UAlSi [P63/mmc, #194] was studied in DFT-r2SCAN, where its conventional cell volume equals 121.8 Å³, its number of formula units Z equals 2 and its volume per atom equals 20.30 Å³.

Within r²SCAN+SOC, Hf3Ru2Ga [P4/mmm] is found to have a conventional cell volume of 103.6 Å³ and a number of formula units Z of 1.

Within CHGNet 0.3.0 (machine-learned potential), body-centered cubic titanium is found to have a conventional cell volume (2 atoms) of 34.97 Å³.

USe2Cl2 [C2/m, #12] was studied in r²SCAN+rVV10, where its conventional cell volume equals 560.2 Å³ and its number of atoms in the cell equals 20.

Within SevenNet-l3i5 (machine-learned potential), SnSi2Ge3 [Imm2, #44] is found to have a conventional cell volume of 288.1 Å³, a number of atoms in the cell of 12 and a volume per atom of 24.01 Å³.

Within r²SCAN+SOC, TaHfCN [R3m, #160] is found to have a conventional cell volume (hexagonal axes) of 136.9 Å³ and a number of formula units Z of 3.

Zr2Rh5Si [Pbam, #55] was studied in DFT-r2SCAN, where its conventional cell volume (16 atoms) equals 240.0 Å³.

Cu2HgTeI2 [P31, #144] was studied in r²SCAN+rVV10, where its conventional cell volume equals 532.8 Å³, its number of formula units Z equals 3 and its volume per atom equals 29.60 Å³.